Simulation summary

Task: estimate the DFT (PBEsol) result for LiK$_{2}$Sb (F-43m).
Answer: lowest ω$_{opt}$(Γ) (< 0 if imaginary) 89.42 1/cm and linear birefringence (e-ray index minus o-ray index) 0.000

Task: estimate the DFT (PBEsol) result for MgCN$_{2}$ (magnesium cyanamide) (R-3m) (+1% strain applied along the [0001] axis).
Answer: lowest ω$_{opt}$(Γ) (< 0 if imaginary) 252.9 1/cm

Q: What does DFT (PBEsol) give for Ga2AlNP2 (I-4m2)?
A: The lowest ω$_{opt}$(Γ) (< 0 if imaginary) is 105.9 1/cm.

Task: estimate the HSE06 hybrid DFT result for YSi (yttrium monosilicide) (Cmcm) (lattice fixed to that of LuSi).
Answer: lowest ω$_{opt}$(Γ) (< 0 if imaginary) 169.4 1/cm

Task: estimate the DFT-LDA result for BaSi$_{2}$ (barium disilicide) (P6/mmm) (+1% uniaxial deformation along [11-20], cell otherwise fixed).
Answer: lowest ω$_{opt}$(Γ) (< 0 if imaginary) -76.32 1/cm

Task: estimate the r2SCAN meta-GGA result for BiCaO$_{3}$ (R3) (at 10 GPa).
Answer: lowest ω$_{opt}$(Γ) (< 0 if imaginary) 114.3 1/cm, relative permittivity ε$_{r}$ (electronic contribution, averaged over directions) 4.741 and orientationally averaged refractive index in the long-wavelength limit 2.177

Task: estimate the DFT (PBEsol) result for MgAgEu$_{2}$ (Amm2).
Answer: lowest ω$_{opt}$(Γ) (< 0 if imaginary) 65.26 1/cm

Q: What does DFT (PBEsol) give for N$_{2}$H$_{8}$AtCl (F-43m)?
A: The lowest ω$_{opt}$(Γ) (< 0 if imaginary) is 65.29 1/cm, the relative permittivity ε$_{r}$ (electronic contribution, averaged over directions) is 3.429, the orientationally averaged refractive index in the long-wavelength limit is 1.852 and the linear birefringence (e-ray index minus o-ray index) is 0.000.

Q: What does DFT (PBEsol) give for Cs2CdCl2Br2 (I4/mmm)?
A: The lowest ω$_{opt}$(Γ) (< 0 if imaginary) is 38.49 1/cm, the relative permittivity ε$_{r}$ (electronic contribution, averaged over directions) is 3.208, the orientationally averaged refractive index in the long-wavelength limit is 1.791 and the linear birefringence (e-ray index minus o-ray index) is -0.004.

Task: estimate the GFN1-xTB (tight binding) result for ordered Ge$_{0.75}$Sn$_{0.25}$C (Pm).
Answer: lowest ω$_{opt}$(Γ) (< 0 if imaginary) 72.82 1/cm

Q: What does MACE-MPA-0 (machine-learned potential) give for Rh$_{4}$As$_{4}$Te$_{3}$S (Cm) (lattice fixed to that of Rh$_{4}$As$_{4}$Se$_{3}$S)?
A: The lowest ω$_{opt}$(Γ) (< 0 if imaginary) is 99.00 1/cm.

Task: estimate the PET-OMat-S (machine-learned potential) result for TiSc$_{2}$SrO$_{6}$ (P-3m1).
Answer: lowest ω$_{opt}$(Γ) (< 0 if imaginary) -208.4 1/cm

Q: What does DFT (PBEsol) give for ZrNiAl-type SnPdLa (+3% strain applied along the [11-20] axis)?
A: The lowest ω$_{opt}$(Γ) (< 0 if imaginary) is 74.63 1/cm.

Q: What does HISS give for V$_{3}$As (Pm-3n) (lattice fixed to that of V$_{3}$P)?
A: The lowest ω$_{opt}$(Γ) (< 0 if imaginary) is 119.6 1/cm.

Task: estimate the DFT (PBEsol) result for AlTlPAs (P3m1).
Answer: lowest ω$_{opt}$(Γ) (< 0 if imaginary) 29.04 1/cm

Task: estimate the r2SCAN meta-GGA result for NaO$_{2}$Cl (C2/c) (+0.5% strain applied along the [001] axis).
Answer: lowest ω$_{opt}$(Γ) (< 0 if imaginary) 78.46 1/cm, relative permittivity ε$_{r}$ (electronic contribution, averaged over directions) 2.545 and orientationally averaged refractive index in the long-wavelength limit 1.595